rhombohedral ZnSnSbAs (R3m, no. 160); HSE06 + SOC; relaxation-time-normalized electrical conductivity of the undoped crystal parallel to the a axis at 300 K: 0.017 ×10¹⁸ per Ω m s; relaxation-time-normalized electrical conductivity of the undoped crystal parallel to the a axis at 600 K: 0.41 ×10¹⁸ per Ω m s; relaxation-time-normalized electrical conductivity of the undoped crystal parallel to the a axis at 900 K: 1.6 ×10¹⁸ per Ω m s; relaxation-time-normalized electrical conductivity of the undoped crystal parallel to the c axis at 300 K: 0.0097 ×10¹⁸ per Ω m s; relaxation-time-normalized electrical conductivity of the undoped crystal parallel to the c axis at 600 K: 0.31 ×10¹⁸ per Ω m s; relaxation-time-normalized electrical conductivity of the undoped crystal parallel to the c axis at 900 K: 1.3 ×10¹⁸ per Ω m s
Rh2(SO4)3 (R-3), electrons; r²SCAN + SOC (remark: The electrons are so heavy that they may hop rather than move in bands, which the calculation assumes); thermoelectric power (TEP) at 300 K with doping of 1e+18 per cubic centimetre: -748 μV/K; thermoelectric power (TEP) at 300 K with doping of 1e+19 per cubic centimetre: -549 μV/K; thermoelectric power (TEP) at 300 K with doping of 1e+20 per cubic centimetre: -350 μV/K; thermoelectric power (TEP) at 300 K with doping of 1e+21 per cubic centimetre: -148 μV/K
monoclinic HgVBr2 (P2/c); r²SCAN+U+rVV10; convex hull distance ΔE<sub>hull</sub>: 68 meV atom⁻¹; calculated density: 6.11 g/cm^3; formation energy with SOC: -0.815 eV per atom
tetragonal TiPdAg (P4/nmm, no. 129); DFT (r2SCAN); plasma energy ħω_p: 3.69 eV; r.m.s. Fermi speed: 4.17 ×10⁵ m/s; product of resistivity and mean free path: 18.2 ×10⁻¹⁶ Ω m²; smallest intraband plasma frequency: 2.93 eV; plasma frequency along the direction where it is highest: 4.01 eV; resistivity–mean free path product along the best axis: 16.2 ×10⁻¹⁶ Ω m²
chalcopyrite MgSiP<sub>2</sub>; DFT (r2SCAN); average atomic basin volume of magnesium from Bader analysis: 6.8 Å3; average atomic basin volume of silicon from Bader analysis: 8.8 Å3; average atomic basin volume of phosphorus from Bader analysis: 33.9 Å3
cubic ordered Ta<sub>0.25</sub>Nb<sub>0.75</sub>C (Pm-3m, no. 221); DFT (LDA) (remark: doubtful: it includes the strain energy of another functional's geometry); E<sub>f</sub>: -0.7 eV per atom
Li2EuSiSe4 (I-42m); hybrid DFT (HSE06); theoretical energy gap: 2.5 eV
monoclinic MnP<sub>2</sub>O<sub>6</sub> (C2/c, no. 15); r²SCAN+U; effective mass of electrons: 0.51 m_0
orthorhombic ordered Ta<sub>0.5</sub>Nb<sub>0.5</sub>FeB (Amm2, no. 38); DFT (r2SCAN); single-crystal elastic constant C11: 466 GPa; single-crystal elastic constant C12: 166 GPa; single-crystal elastic constant C13: 120 GPa; single-crystal elastic constant C22: 400 GPa; single-crystal elastic constant C23: 130 GPa; single-crystal elastic constant C33: 408 GPa
triclinic Zn<sub>2</sub>Mn<sub>9</sub>O<sub>13</sub> (P-1, no. 2); r²SCAN+U; shortest Mn–O bond length: 1.90 Å; shortest Zn–O bond length: 1.98 Å
tetragonal AlCrTaO<sub>6</sub> (110) surface (P4<sub>2</sub>nm, no. 102), terminated by 3 O, with Al<sub>2</sub>Cr<sub>2</sub>Ta<sub>2</sub>O<sub>6</sub> beneath, from the bulk band edges; DFT (r2SCAN); surface IP: 6.7 eV
orthorhombic Ag<sub>2</sub>CdGeS<sub>4</sub> (Pmn2<sub>1</sub>, no. 31), interstitial silver diffusion, ion charge: 1, path: the easiest; HSE06 on a learned potential's paths; migration energy barrier: 0.22 eV
monoclinic LiAl(NH<sub>2</sub>)<sub>4</sub> (P2<sub>1</sub>/c, no. 14); r²SCAN+rVV10; effective mass of electrons: 0.50 m_0
orthorhombic ordered Cs<sub>2</sub>AuSb<sub>0.5</sub>As<sub>0.5</sub> (Amm2, no. 38); hybrid DFT (HSE06); transverse sound velocity v<sub>t</sub> of the polycrystalline aggregate: 0.910 km s⁻¹; θ<sub>D</sub>^el: 88.82 K
LiBeSb (P63mc); derived from AFQMC on cohesion (with the RPA's size correction); correlation part of the cohesive energy: 1.35 eV per atom
C8H5N5 (P-1); r²SCAN+rVV10; n(C 2p) per atom summed over filled states: 2.5; normalized first moment of the occupied C 2p projected density of states about the VBM: -4.88 eV; n(H 1s) per atom summed over filled states: 0.7; normalized first moment of the occupied H 1s projected density of states about the VBM: -5.31 eV; n(N 2p) per atom summed over filled states: 3.4; normalized first moment of the occupied N 2p projected density of states about the VBM: -3.15 eV